{"formula": "lead mercury selenide Pb3HgSe4", "sg": "P4/mmm", "xc": "HSE06 hybrid DFT", "theoretical electronic band gap [eV]": 0.00}
{"formula": "intermetallic Ba2Ag3AuZn4", "sg": "P-4m2", "xc": "r2SCAN meta-GGA", "V_zz at the Ba nucleus [×10²¹ V/m²]": 2.02, "asymmetry parameter of the electric field gradient at Ba": 0.91, "Ba quadrupolar coupling constant C_Q (absolute value) [MHz]": 11.5, "Ba NQR frequency ν_NQR (highest line) [MHz]": 6.51}
{"formula": "melt-quenched amorphous Si30.9Ba8.2Mg3.9O23.4N33.7", "xc": "r2SCAN+rVV10", "remark": "a learned potential made the glass", "density d [g/cm3]": 3.47}
{"formula": "ZrCuSiP", "sg": "P4/nmm", "case": "hole carriers", "xc": "r2SCAN+SOC", "remark": "The undoped crystal's own electrons and holes change the coefficient by 10 μV/K or more up to 10²¹ per cm³ at 300 K, up to 10²¹ at 600 K and up to 10²¹ at 900 K, and the second set's often at heavier doping and lower temperature too. Those values, of which some even have their sign reversed, hang on the overlap, and on giving electrons and holes the same relaxation time. r2SCAN can close a real gap. HSE06 gives these bands no gap", "Seebeck coefficient at 900 K and a carrier concentration of 1e+18 cm⁻³ [uV/K]": -16, "Seebeck coefficient at 900 K and a carrier concentration of 1e+19 cm⁻³ [uV/K]": -16, "Seebeck coefficient at 900 K and a carrier concentration of 1e+20 cm⁻³ [uV/K]": -16, "Seebeck coefficient at 900 K and a carrier concentration of 1e+21 cm⁻³ [uV/K]": -9}
{"formula": "lanthanum silver sulfide LaAg5S4", "sg": "C2/m", "xc": "r2SCAN meta-GGA", "G-modulus [GPa]": 13.0, "elastic modulus [GPa]": 36.3, "Poisson's ratio": 0.40, "ρ_calc [g/cm3]": 6.03, "inverse volume compressibility [GPa]": 53.6, "universal anisotropy index A^U": 3.8}
{"formula": "intermetallic CrNi2Al3", "sg": "P4/mmm", "case": "-1% biaxial strain parallel to (001)", "xc": "r2SCAN meta-GGA", "remark": "not the ground state", "strain perpendicular to the (001) plane [%]": 1.451}
{"formula": "zirconium niobium boride Zr2NbB6", "sg": "P6/mmm", "xc": "r2SCAN meta-GGA", "NN B–B separation [Å]": 1.82, "NN Nb–B separation [Å]": 2.46, "NN Zr–B separation [Å]": 2.53}
{"formula": "C9H11AlN2", "sg": "C2/m", "xc": "r2SCAN+rVV10", "E_above_hull [meV atom⁻¹]": 221, "cohesive energy [eV/atom]": 4.81, "ρ_calc [g/cm3]": 1.31}